Computed values

When La2FeAlO6 [I4/m, No. 87] ((001) in-plane biaxial strain of +1.5%) is calculated with HSE06 (remark: not the ground state), the out-of-plane strain ε⊥ for the (001) orientation is -1.090 %.

When ordered Mg0.5Zn0.5BeS2 [P-42m, No. 111] ((001) in-plane biaxial strain of +1%) is calculated with HSE06, the out-of-plane strain ε⊥ for the (001) orientation is -0.968 %.